First-principles data

formula & symmetry & case & functional & remark & result \\
\hline
OsCa$_{2}$O$_{6}$ & P-3, #147 & - & r2SCAN meta-GGA & doubtful: two programs disagree under PBEsol & mean electronic relative permittivity 7.107; long-wavelength refractive index (mean over directions) 2.666 \\
Pt$_{13}$B$_{2}$ & P-1, #2 & - & r2SCAN meta-GGA & - & mean Bader basin volume (Pt) 16.8 Å³; mean Bader basin volume (B) 5.1 Å³ \\
NiAg$_{2}$Ba$_{2}$O$_{2}$Se$_{2}$ & I4/mmm, #139 & - & r2SCAN meta-GGA & - & energy above hull 62 meV/atom; cohesive energy 4.26 eV/atom; density 6.89 g/cm³ \\
Bi$_{2}$Pb$_{3}$Te$_{6}$ & R-3m, #166 & - & r2SCAN meta-GGA & - & electronic permittivity 24.19 \\
Sc$_{2}$RbCl$_{7}$ & Cmmm, #65 & +3% biaxial strain parallel to (001) & r2SCAN+D3(BJ) & - & lowest optical phonon at the zone centre (negative if imaginary) 41.41 cm⁻¹; mean electronic relative permittivity 3.402; long-wavelength refractive index (mean over directions) 1.845 \\
ZnY$_{2}$S$_{4}$ & Pnma, #62 & N dopant on a S site, Wyckoff position 4c at (0.41, 0.25, 0.27), growth conditions giving the defect its lowest formation energy & r2SCAN with HSE06 band edges & - & formation energy with Fermi level in mid gap 1.09 eV \\
Fe$_{4}$WSc & F-43m, #216 & - & r2SCAN meta-GGA & - & magnetisation 1.13 T; spin polarisation at Fermi level 21 % \\
Y8Ge3TeSe4 & R-3m & - & r2SCAN+rVV10 & - & mean Bader basin volume (Y) 16.2 Å³; mean Bader basin volume (Ge) 34.5 Å³; mean Bader basin volume (Te) 37.4 Å³; mean Bader basin volume (Se) 33.1 Å³ \\
Ga$_{4}$Ru$_{4}$Y$_{3}$ & Immm, #71 & - & r2SCAN meta-GGA & - & electrons per atom (filled shells, Ga 4p) 2.1; band centre from the Fermi level (filled shells, Ga 4p) -2.64 eV \\
InLi$_{4}$AsO$_{6}$ & C2, #5 & N dopant on an O site, Wyckoff position 4c at (0.22, 0.3, 0.73), growth conditions giving the defect its lowest formation energy & r2SCAN with HSE06 band edges & - & formation energy with Fermi level in mid gap 2.89 eV \\
Hf$_{4}$AlN$_{3}$ & P6$_{3}$/mmc, #194 & - & r2SCAN meta-GGA & - & states at the Fermi level per eV per atom of its element (Al 3p) 0.14; states at the Fermi level per eV per atom of its element (Hf 5d) 0.35; states at the Fermi level per eV per atom of its element (N 2p) 0.071 \\
Mn$_{3}$P$_{2}$O$_{8}$ & P2$_{1}$/c, #14 & - & r2SCAN+U & - & effective density of valence states at 300 K 6.5e+20 per cm³; distance to the next valence band of its spin 0.00 eV; distance to the valence top of the other spin 0.28 eV \\
RhKF$_{6}$ & R-3, #148 & - & r2SCAN meta-GGA & - & density 3.765 g/cm³; mean distance to the nearest neighbour 1.991 Å \\
SnZrHfN & P-6m2, #187 & - & r2SCAN meta-GGA & - & shear modulus 81.2 GPa; Young's modulus 207 GPa; Poisson ratio 0.28; density 9.85 g/cm³; hydrostatic bulk modulus 153 GPa; universal anisotropy index 0.13 \\
Ti$_{3}$Se$_{4}$(10-10)/Sr$_{2}$PdO$_{3}$(001) contact & - & - & r2SCAN+rVV10 with HSE06 band edges & this method failed a lab check: a barrier's change between two metals on one substrate & electron barrier 0.44 eV; hole barrier 1.59 eV \\
Sn$_{2}$Fe$_{2}$Si & Cmme, #67 & - & r2SCAN meta-GGA & - & density 7.23 g/cm³; energy above competing phases 304 meV/atom; cohesive energy 3.92 eV/atom; states at Fermi level 0.45 per eV per atom \\
KMgF$_{3}$(100) on a BiOBr(001) substrate, fit 2 & - & - & r2SCAN+rVV10 & - & work of separation 0.229 J/m²; shortest distance across 3.11 Å; interface dipole -0.0870 eV \\
BaZn2 & C2/m & - & r2SCAN meta-GGA & - & colour CIELAB (L*) 77; colour CIELAB (a*) 2; colour CIELAB (b*) -4; colour CIELAB (C*) 4 \\
PrFeSb3 & Pbcm & - & r2SCAN meta-GGA & 4f levels left out & calculated band gap 0.00 eV \\
Ti$_{3}$MgC & Pm-3m, #221 & keeping the MgZr$_{3}$C lattice & r2SCAN meta-GGA & - & mean distance to the nearest neighbour 2.489 Å; mean distance from the Ti site to its 2 nearest neighbours 2.298 Å \\
Al$_{6}$Ni$_{6}$Sc & Immm, #71 & - & r2SCAN meta-GGA & - & calculated band gap 0.00 eV \\
ZrSrNa$_{2}$Cl$_{8}$ & P2/m, #10 & - & r2SCAN+rVV10 shifted to the HSE06 gap & - & refractive index at 589 nm (at 38° from a) 1.74; refractive index at 589 nm (along b) 1.76; refractive index at 589 nm (at 39° from c) 1.78 \\
CuLa$_{3}$O$_{2}$S$_{3}$ & Pnma, #62 & interstitial H atom, at the chemical potential limit most favorable to the defect & r2SCAN with HSE06 band edges & - & formation energy with Fermi level in mid gap 1.37 eV \\
Al$_{3}$Co$_{2}$Ti & P4/mmm, #123 & - & r2SCAN meta-GGA & - & nearest neighbours (Co–Al) 2.45 Å; nearest neighbours (Ti–Al) 2.83 Å \\